First-principles data

We ran r2SCAN on Zn2Ga6Sn (C2/m) and found that its minimum Ga–Ga interatomic distance is 2.62 Å, its distance between the nearest zinc and gallium atoms is 2.64 Å and its distance between the nearest gallium and tin atoms is 2.95 Å.
When ScPuBr4 (P-1) is calculated with r²SCAN+rVV10, the ⟨q_Bader⟩(Sc) is 1.51 e, the ⟨q_Bader⟩(Pu) is 1.45 e and the ⟨q_Bader⟩(Br) is -0.74 e.
We ran HSE06 on hexagonal BaGeSi (P6̄m2, hexagonal) (remark: doubtful: it includes the strain energy of another functional's geometry) and found that its ΔH_f is -0.37 eV per atom.
When the rhombohedral HgGa₂Se₂(0001) surface (R3̄m, rhombohedral) (a half-occupied layer of Hg termination above Se) is calculated with r²SCAN+rVV10, the change in distance of the outermost Hg atoms from the slab midplane on relaxation is -0.03 Å.
We ran r2SCAN on an O vacancy complexed with a Ga vacancy in β-gallium sesquioxide (remark: v_Ga–v_O can rearrange into a lower defect; the host may rearrange around v_Ga(-2); v_Ga can rearrange into a lower defect) and found that its E_b (energy released on pairing) for (V_Ga-V_O)⁰ formed from V_Ga²⁻ + V_O²⁺ is 3.37 eV.
When monoclinic Ca₂Pt₂GaGe₃ (Cm, monoclinic) is calculated with r2SCAN, the ΔH_f is -0.76 eV per atom.
We ran r²SCAN shifted to the HSE06 gap on BiCd2InO6 (R3) and found that its calculated onset–gap separation (E_onset − E_gap) is 0.57 eV, its direct absorption edge (α = 10 μm⁻¹) is 2.82 eV, its absorption coefficient at 589 nm from direct transitions is 0.83 per μm and its theoretical maximum power conversion efficiency of a 0.5 μm thick solar cell from direct absorption is 16.9 %.
When triclinic trilithium niobate (Li₃NbO₄) (P1̄, triclinic) is calculated with r2SCAN, the compression modulus is 55 GPa.